Calculated properties

Within PET-OMat-S+D3(BJ) (machine-learned potential), CsTe (space group Pbam) is found to have a volume of the unit cell (8 atoms) of 351.3 Å³.
Within r2SCAN, NbPdSi (space group Imma) is found to have a unit cell volume (12 atoms) of 177.8 Å³.